DFT results

At the r2SCAN level, L12 Zr3Al shows a Tc with μ* = 0.10 of 1.3 K and a Tc with μ* = 0.16 of 0.28 K.
According to PBEsol with spin–orbit coupling, Pt5AgSi (space group No. 123) has a Tc with μ* = 0.10 of 0.00 K and a Tc with μ* = 0.16 of 0.00 K.
According to PBEsol with spin–orbit coupling, rock-salt HfC (space group No. 225) has a Tc with μ* = 0.10 of 0.00 K and a Tc with μ* = 0.16 of 0.00 K.
At the r2SCAN level, Sr4RhZn3 (space group Pmm2) shows a Tc with μ* = 0.10 of 0.16 K and a Tc with μ* = 0.16 of 0.00 K.
According to PBEsol with spin–orbit coupling, Hf5Si3 (space group No. 193) has a Tc with μ* = 0.10 of 0.00 K and a Tc with μ* = 0.16 of 0.00 K.